First-principles data

## CaNi3Se4 (Imm2, orthorhombic)
DFT-r2SCAN results
unit cell volume: 2987 Å³
number of atoms in the cell: 160

## TiRuRhAl (P4mm, tetragonal)
DFT-PBEsol results
unit cell volume (4 atoms): 54.89 Å³